DFT results

| Crystal | Space group | System | Functional | Remark | Result |
|---|---|---|---|---|---|
| tetragonal KInTe2(211) with an orthorhombic Si2N2O(100) overlayer | - | - | r2SCAN+rVV10 | - | work of separation 1.02 J/m²; shortest distance across 2.10 Å; interface dipole 1.71 eV |
| BiRbKCsF6 | R3, rhombohedral | - | SevenNet-l3i5 (machine-learned potential) | doubtful: the cell and its end members may not have kept one structure | energy of mixing from CsRb2BiF6 and CsK2BiF6 in the R3 structure -6.521 meV/atom |
| Pd5Hf3 | P4/mmm, tetragonal | - | r2SCAN meta-GGA | - | states at Fermi level with spin-orbit coupling 0.43 per eV per atom |
| BiScSe3 | R3m | electrons | HSE06 with spin–orbit coupling | - | Seebeck coefficient at 300 K (doping 1e+18 per cm³) -378 μV/K; Seebeck coefficient at 300 K (doping 1e+19 per cm³) -186 μV/K; Seebeck coefficient at 300 K (doping 1e+20 per cm³) -68 μV/K |